First-principles data

Compound	Space group	Functional	Extinction ratio of the wire grid at 193 nm [dB]	Transmission of the wire grid at 193 nm [%]
Ba7Sn3O2	Cmmm	Meep, on r²SCAN	4.3	17